DFT results

With DFT (PBE), we obtain for orthorhombic CaMg₂Pt (space group Cmcm) a conventional cell volume (16 atoms) of 368.2 Å³ and a volume per atom of 23.01 Å³.
With HSE06 hybrid DFT, we obtain for tetragonal MgPd₄Zn₂Ga (space group P4/mmm) a conventional cell volume (Z = 1) of 116.8 Å³.
Calculations on tetragonal Mg₃CdS₄ (space group P4̄m2) with r2SCAN+rVV10 yield a cell volume of 184.9 Å³, a number of formula units Z of 1 and a volume per atom of 23.11 Å³.
With rev-vdW-DF2, we obtain for B1 gallium(III) antimonide a conventional cell volume of 192.0 Å³, a number of formula units Z of 4 and a volume per atom of 24.00 Å³.